{"compound": "Na2AcTcN4", "space_group": "Pmn21", "method": "r²SCAN", "energy above the ground-state hull [meV per atom]": 5, "cohesion energy [eV atom⁻¹]": 4.54, "mass density [g/cm^3]": 5.10, "DFT+SOC formation energy [eV atom⁻¹]": -0.648}
{"compound": "Mn2O(PO4)", "space_group": "Pnma, no. 62", "method": "r2SCAN+U", "energy above the ground-state hull [meV per atom]": 1, "mass density [g/cm^3]": 3.87}
{"compound": "AgCuF4", "space_group": "P21/c", "method": "r2SCAN+U", "energy above the ground-state hull [meV per atom]": 18, "mass density [g/cm^3]": 5.19}
{"compound": "Tl3CmBr6", "space_group": "P21/c, no. 14", "method": "r2SCAN+rVV10", "energy above the ground-state hull [meV per atom]": 43, "cohesion energy [eV atom⁻¹]": 3.39, "mass density [g/cm^3]": 6.34, "M_tot [μB per formula unit]": 7, "DFT+SOC formation energy [eV atom⁻¹]": -1.323}
{"compound": "K3In5Se8", "space_group": "P422", "method": "r2SCAN+rVV10", "energy above the ground-state hull [meV per atom]": 26, "cohesion energy [eV atom⁻¹]": 3.32, "mass density [g/cm^3]": 4.96}
{"compound": "P2O3 (phosphorus(III) oxide)", "space_group": "P21/c, no. 14", "method": "r2SCAN+rVV10", "energy above the ground-state hull [meV per atom]": 167, "cohesion energy [eV atom⁻¹]": 4.78, "mass density [g/cm^3]": 2.48, "observed": "P4O6 (P21/m): cohesive energy 4393.7 kJ/mol, or 4.5538 eV per atom (enthalpy of atomisation at 298.15 K), density 2.135 g/cm³ (294 K, dilatometry)"}
{"compound": "silver copper fluoride (Ag4Cu3F10)", "space_group": "Immm, no. 71", "method": "r2SCAN+U", "energy above the ground-state hull [meV per atom]": 51, "mass density [g/cm^3]": 6.10}
{"compound": "GaAl2CrS6", "space_group": "C2/c", "method": "r²SCAN", "energy above the ground-state hull [meV per atom]": 82, "cohesion energy [eV atom⁻¹]": 4.14, "mass density [g/cm^3]": 3.21}
{"compound": "KPbPS4", "space_group": "Pnma", "method": "r2SCAN+rVV10", "energy above the ground-state hull [meV per atom]": 0.0, "cohesion energy [eV atom⁻¹]": 3.66, "mass density [g/cm^3]": 3.77, "DFT+SOC formation energy [eV atom⁻¹]": -0.781, "observed": "KPbPS4 (orthorhombic): density 3.665 g/cm³ (single crystal, calculated from lattice parameters, X-ray)"}
{"compound": "barium bismuth vanadium oxide (Ba2BiV3O11)", "space_group": "P21/c, no. 14", "method": "r²SCAN", "energy above the ground-state hull [meV per atom]": 0.0, "cohesion energy [eV atom⁻¹]": 5.77, "mass density [g/cm^3]": 5.12, "DFT+SOC formation energy [eV atom⁻¹]": -2.701}
{"compound": "lutetium tungsten oxide (LuWO4)", "space_group": "P2/c, no. 13", "method": "r2SCAN+U", "energy above the ground-state hull [meV per atom]": 9, "mass density [g/cm^3]": 9.93}
{"compound": "Li6CoOF6", "space_group": "C2/m, no. 12", "method": "r2SCAN+U", "energy above the ground-state hull [meV per atom]": 29, "mass density [g/cm^3]": 3.27}
{"compound": "sodium barium copper fluoride (Na4BaCu3F12)", "space_group": "Im-3, no. 204", "method": "r²SCAN", "energy above the ground-state hull [meV per atom]": 25, "cohesion energy [eV atom⁻¹]": 4.07, "mass density [g/cm^3]": 4.17}
{"compound": "calcium hafnium oxide (Ca2HfO4)", "space_group": "Pbam, no. 55", "method": "r²SCAN", "energy above the ground-state hull [meV per atom]": 3, "cohesion energy [eV atom⁻¹]": 6.65, "mass density [g/cm^3]": 5.84, "DFT+SOC formation energy [eV atom⁻¹]": -3.525}
{"compound": "thallium neptunium fluoride (TlNpF5)", "space_group": "Immm, no. 71", "method": "r²SCAN", "energy above the ground-state hull [meV per atom]": 102, "cohesion energy [eV atom⁻¹]": 4.90, "mass density [g/cm^3]": 5.24, "DFT+SOC formation energy [eV atom⁻¹]": -3.325}
{"compound": "C18H8BrCl2F3N4", "space_group": "P-1", "method": "r2SCAN+rVV10", "energy above the ground-state hull [meV per atom]": 333, "cohesion energy [eV atom⁻¹]": 5.21, "mass density [g/cm^3]": 1.88}